DFT results

## orthorhombic iron silicide Fe2Si3 in #60
hybrid DFT (HSE06) results
computed least direct gap: 1.29 eV
computed band gap with spin-orbit coupling: 1.29 eV

## Cs2Mg3Br8 in C2/m
r2SCAN+rVV10 results
electron effective mass: 0.40 electron masses

## rhombohedral AsAt3 in #148
PET-MAD-S 1.6+D3(BJ) (machine-learned potential) results
remark: without LO-TO splitting
highest zone-center phonon: 191 cm⁻¹

## BaScB2O6 in R-3
DFT (r2SCAN) results
volume: 13.1 Å³ per atom

## tetragonal intermetallic SrMg2PtPb in #107
DFT (r2SCAN) results
volume: 25.3 Å³ per atom

## pyrite-type PdN2, (110) face, 3.4 Å film
DFT (r2SCAN) results
surface ionization energy: 4.64 eV

## orthorhombic lutetium zirconium oxide Lu2ZrO5 in #63, lutetium self-interstitial (Lu_i)
r2SCAN with HSE06 band edges results
zero phonon line (hole capture at charge +1): 4.36 eV
relaxation energy (hole capture at charge +1): 1.04 eV
mean phonon energy (hole capture at charge +1): 51 meV
classical barrier to nonradiative capture (hole capture at charge +1): 2.64 eV
emission peak if radiative (hole capture at charge +1): 3.32 eV
emission width at 300 K (hole capture at charge +1): 0.63 eV

## orthorhombic zinc tantalum nitride ZnTa2N4 in #46
DFT (r2SCAN) results
volume: 12.0 Å³ per atom

## tetragonal intermetallic NbNi3Pt4 in #139
DFT (r2SCAN) results
elastic constant (C11): 339 GPa
elastic constant (C12): 193 GPa
elastic constant (C13): 184 GPa
elastic constant (C33): 320 GPa
elastic constant (C44): 118 GPa
elastic constant (C66): 144 GPa

## orthorhombic intermetallic Sc2PtPdGa4 in #38, (010) face, 6.3 Å film
PBEsol+DMFT results
largest lasting moment of a d shell in the paramagnet: 0.018 μB
largest instantaneous moment of a d shell: 0.764 μB
mass enhancement of the quasiparticles: 1.002

## MnP3O9 in Pccn
r2SCAN+U results
energy above hull: 0.0 meV/atom
density: 2.90 g/cm³

## monoclinic barium lead gallium oxide BaPbGa4O8 in #6, on the lattice of BaPbAl4O8
DFT-PBEsol results
hole mass (harmonic mean over directions): 1.843 m_e

## rhombohedral Tl6TeO6 in #148, at 300 K
DFT (r2SCAN) results
lattice thermal conductivity within one 100 nm grain (a): 0.56 W/(m K)
lattice thermal conductivity within one 100 nm grain (b): 0.56 W/(m K)
lattice thermal conductivity within one 100 nm grain (c): 0.52 W/(m K)

## orthorhombic iron americium oxide FeAm3O6 in #36
hybrid DFT (HSE06) results
sizes of the largest moments within atomic spheres (Am): 5.40 μB
sizes of the largest moments within atomic spheres (Fe): 3.73 μB
sizes of the largest moments within atomic spheres (O): 0.21 μB

## B2 RhHo
DFT (r2SCAN) results
phonon-limited resistivity at 300 K: 6.0 μΩ cm

## cubic intermetallic NiGaSn in #216
DFT-PBEsol results
shear modulus: 45 GPa
Young's modulus: 117 GPa

## Ca6Co5O15 in C2
r2SCAN+U results
magnetisation: 0.040 T

## ZnSe(110) on a K3As(0001) substrate
r2SCAN+rVV10 with HSE06 band edges results
valence offset (film less substrate): -2.10 eV
conduction offset (film less substrate): -0.48 eV

## monoclinic francium copper cobalt fluoride Fr2Cu3CoF12 in #12
r2SCAN+U results
mean Bader charge (Fr): 0.96 e
mean Bader charge (Cu): 1.58 e
mean Bader charge (Co): 1.95 e
mean Bader charge (F): -0.72 e

## monoclinic C10H14Cl4CoN4 in #15
hybrid DFT (HSE06) results
computed least direct gap: 4.11 eV

## monoclinic C4H16Cl4CuN6 in #15
r2SCAN+rVV10 results
electron density of states mass: 14 m_e
effective density of conduction states at 300 K: 1.4e+21 per cm³
distance to the next conduction band of its spin: 3.79 eV
hole mass: 7.8 m_e
hole density of states mass: 7.1 m_e
effective density of valence states at 300 K: 4.7e+20 per cm³

## monoclinic ZnCu2SiS3Te in #9
DFT (r2SCAN) results
hole mass (harmonic mean over directions): 0.369 m_e

## monoclinic Hf4ON in #14
DFT (r2SCAN) results
shear modulus: 117 GPa
Young's modulus: 291 GPa

## Hf6MoWCo4 in I4/mmm
DFT (r2SCAN) results
lowest optical phonon at the zone centre (negative if imaginary): 59.35 cm⁻¹

## monoclinic Sn2VO6B in #4
r2SCAN+rVV10 results
magnetic moment: 0.00 μB per atom

## orthorhombic tantalum molybdenum silicide Ta3MoSi2 in #42
DFT-PBEsol results
density of states within about 0.4 eV of the Fermi level: 0.694 states/eV per atom

## orthorhombic Ag3NaRb2Cs2S4 in #42, on the lattice of Cs2Rb2K3NaS4
DFT-PBEsol results
lowest optical phonon at the zone centre (negative if imaginary): -45.10 cm⁻¹

## tetragonal intermetallic Sc3Os2Al in #123
DFT (r2SCAN) results
states at Fermi level with spin-orbit coupling: 0.50 per eV per atom
cohesive energy with spin-orbit coupling: 5.70 eV/atom

## hexagonal intermetallic Co4PdNi in #187
MS-B86bl results
formation energy: 0.02 eV per atom

## cubic strontium magnesium ruthenium oxide Sr4MgRu3O12 in #229
DFT (r2SCAN) results
electrons per atom (filled shells, Ru 4d): 5.7
band centre from the Fermi level (filled shells, Ru 4d): -4.86 eV
electrons per atom (filled shells, O 2p): 5.1
band centre from the Fermi level (filled shells, O 2p): -3.86 eV

## tetragonal calcium titanium iridium silicide Ca2TiIr4Si3 in #115, 193Ir Mössbauer spectrum
DFT (r2SCAN) results
mean isomer shift against Ir metal: 0.96 mm/s

## hexagonal intermetallic Au2Al2Sn in #194, (10-11) face, terminated by Au over Al
DFT (r2SCAN) results
work function: 4.29 eV